With DFT (r2SCAN), we obtain for Y2CuGa3 (P3m1) a (1/ρ)(dρ/dT) at room temperature of 0.36 % per K, a resistivity ρ at T = 77 K of 5.3 μΩ-cm, a 300 K resistivity of a 8 nm line along the most conductive of the three axes of 52 μΩ-cm, a 300 K current-weighted mean free path of conduction electrons of 15 nm, a Drude lifetime τ<sub>D</sub> at room temperature of 24 fs and an electronic part of the thermal conductivity at room temperature derived from the electrical resistivity via the W–F law of 23 W/(m·K).